Ca5O6Sr (space group C2/m), hole carriers / HSE06+SOC / absolute Seebeck coefficient S(T = 900 K) at doping level N = 1e+18 cm⁻³: 816 uV/K / absolute Seebeck coefficient S(T = 900 K) at doping level N = 1e+19 cm⁻³: 617 uV/K / absolute Seebeck coefficient S(T = 900 K) at doping level N = 1e+20 cm⁻³: 420 uV/K / absolute Seebeck coefficient S(T = 900 K) at doping level N = 1e+21 cm⁻³: 230 uV/K
2-MnP4, hydrogen interstitial / r²SCAN with HSE06 band edges / spectral width of the emission at T = 300 K (h⁺ capture, initial q = 0): 0.37 eV
Ca2CeBr6 (space group C2/m) / r²SCAN+rVV10 / average volume per atom: 33.2 A^3/atom
RuSi2Ta2 (space group P4/mbm) / r²SCAN / electric field gradient Vzz at Ta: -16.5 ×10²¹ V/m² / EFG asymmetry parameter η at the Ta site: 0.37 / magnitude of CQ(Ta): 1261 MHz / highest Ta NQR frequency: 266 MHz / electric field gradient Vzz at Ru: -0.94 ×10²¹ V/m² / EFG asymmetry parameter η at the Ru site: 0.00
BeNaScTe3 (space group Cmcm) / HSE / calculated band-gap energy: 1.53 eV
Ti2W(010) (space group P2_1/m), thickness t = 8.9 Å / GGA-PBEsol / average DOS within approximately ±0.2 eV of the Fermi level: 1.316 states/eV per atom
F6Ge4S (space group R3), pressurized to 4.5 GPa / SevenNet-l3i5+D3(BJ) (machine-learned potential) (remark: doubtful: it relaxed to a cell whose proportions differ from the given one's by over 8%) / lowest Γ-point phonon frequency excluding acoustic modes (imaginary reported as negative): 66.87 cm-1
Ba2Sn (space group Pnma), Na on Ba's site, site 4c at 0.15 0.25 0.58 / HSE / trap level Et − Ev (0/1-): 0.00 eV / trap depth Ec − Et (0/1-): 0.36 eV
Bi4Pd15Y (space group P4/mmm) / r²SCAN / calculated band-gap energy (incl. SOC): 0.00 eV
Ba6Ag5Bi (space group Immm) / r²SCAN / reflectance at 450 nm: 45 % / reflectance at 550 nm: 37 % / reflectance at 633 nm: 42 % / reflectance at 650 nm: 43 %
BiSb3P4Te4 (space group P1) / rVV10 / ΔHf: 0.11 eV/atom
GeO4Ti (space group P2_1/c), germanium self-interstitial / r²SCAN with HSE06 band edges (remark: further charges may be stable) / trap level Et − Ev (4+/3+): 2.94 eV / trap depth Ec − Et (4+/3+): 0.28 eV
AgH3Pd (space group P6_3/mmc), at the lattice parameters of KPdH3 / r²SCAN / average DOS within approximately ±0.2 eV of the Fermi level: 0.103 states/eV per atom
Cr3AgSe8 (space group C2/m), no spin / GGA-PBEsol / average DOS within approximately ±0.4 eV of the Fermi level: 0.761 states/eV per atom / energy difference ΔE relative to the ferromagnetically initialised solution: 254.4 meV per Cr atom
amorphous Zn36.4Ge9.1O54.5 / r²SCAN+rVV10 (remark: a learned potential made the glass) / specific heat capacity in the harmonic approximation at 500 K: 0.575 J/(g K) / specific heat capacity in the harmonic approximation at 600 K: 0.593 J/(g K)
LaMoO3 (space group Pnma) / r²SCAN / largest site-resolved magnetic moment: 1.46 Bohr magnetons / μ_0M_s: 0.00 T / energy of the lowest non-ferromagnetic order relative to the ferromagnetic state: -213 meV per magnetic atom
Ti5Ni3 (space group P4/mmm), +2.4% biaxial strain in the (001) plane / GGA-PBEsol / average volume per atom: 14.0 A^3/atom
AuRuSc2 (space group P4/mmm) / r²SCAN / ⟨q_Bader⟩(Sc): 1.58 e / ⟨q_Bader⟩(Ru): -1.49 e / ⟨q_Bader⟩(Au): -1.67 e
F-43m AlP (100) on a Pnnm CaCl2 (110) substrate, fit 3 / r²SCAN+rVV10 / work per unit area to separate the interface into two free surfaces: 0.937 J m⁻² / shortest film–substrate distance: 2.32 angstrom / dipole potential step across the interface: 0.156 eV
Mg2OS (space group Pmmn), +1.6% biaxial strain in the (001) plane, other dimensions held / DD-PBE0 / calculated direct band gap: 4.684 eV
F7SrTa(010) (space group P2_1/m), thickness t = 3.6 Å / HSE12s / surface electron affinity χ: 2.22 eV
amorphous Ta18.6Y10.9Zr2.6O67.9 / r²SCAN+rVV10 (remark: a learned potential made the glass) / density: 7.089 g cm⁻³ / Young's modulus of elasticity: 110.698 GPa / cation coordination number (mean): 6.255 / avg. bond length: 2.117 angstrom / formation energy per atom: -3.368 eV/atom
alpha-CdIn2Se4 / r²SCAN / c33: 44.50 GPa / c44: 22.52 GPa / Poisson's ratio (Hill): 0.290 / aggregate compressional wave velocity VP: 3.271 km/s / polycrystalline transverse sound velocity: 1.778 km/s / elastic-constant Debye temperature TD: 191.9 K
Ag2F6Sn (space group P2_1/c) / HSE / calculated band-gap energy: 3.54 eV
B12MgSi2 (space group Pnma), boron monovacancy, 4c position, (x, y, z) = (0.35, 0.25, 0.35) / r²SCAN with HSE06 band edges / trap level Et − Ev (1+/0): 0.91 eV / trap depth Ec − Et (1+/0): 1.73 eV / trap level Et − Ev (0/1-): 1.57 eV / trap depth Ec − Et (0/1-): 1.07 eV / trap level Et − Ev (1-/2-): 2.12 eV / trap depth Ec − Et (1-/2-): 0.52 eV
HfNb5Se12Ti2 (space group P321) / r²SCAN+rVV10 (remark: the magnetic order is undecided) / net spin moment: 0.08 μB/atom
Pt (111)/single-layer GaS contact / r²SCAN+rVV10 / rigid work of separation: 0.783 J m⁻² / out-of-plane spacing between the 2D layer and the electrode: 2.404 angstrom / work function Φ of the contact: 5.878 eV / VL shift on addition of the two-dimensional layer: -1.249 eV
CdSe5Sn4(100) (space group I4/mmm), thickness t = 8.4 Å / GGA-PBEsol / calculated band-gap energy: 0.66 eV
Ba2Pd2Si (space group Fdd2) / r²SCAN / magnitude of CQ(Pd): 254 MHz / highest Pd NQR frequency: 72.0 MHz / electric field gradient Vzz at Si: -1.63 ×10²¹ V/m² / EFG asymmetry parameter η at the Si site: 0.79
B2C2La (space group I4/mcm) / r²SCAN / colour parameter L*: 59 / CIELAB a*: 3 / b* coordinate in CIELAB colour space: -2 / metric chroma C*ab: 4
FePt2Ti(100) (space group I4/mmm), thickness t = 3.8 Å / WC (remark: doubtful) / E_vac − EF: 4.41 eV
BiSb (space group P2/m) / r²SCAN+rVV10 / g(EF): 0.078 per eV per atom